At the r2SCAN level, Ba2Pt6InAl (space group R-3m) shows a plasma frequency of 2.26 eV, an rms electron group velocity at EF of 4.99 ×10⁵ m/s, a ρλ of 51.4 ×10⁻¹⁶ Ω m², a ħω_p,min of 1.05 eV, a maximum Drude plasma frequency of 2.67 eV and a resistivity scaling figure of merit ρλ for the best axis of 38.2 ×10⁻¹⁶ Ω m².
According to r2SCAN, Pt4AuP (space group C2/c) has a plasma frequency of 3.72 eV, an rms electron group velocity at EF of 4.44 ×10⁵ m/s, a ρλ of 17.0 ×10⁻¹⁶ Ω m², a ħω_p,min of 3.03 eV, a maximum Drude plasma frequency of 4.28 eV and a resistivity scaling figure of merit ρλ for the best axis of 12.8 ×10⁻¹⁶ Ω m².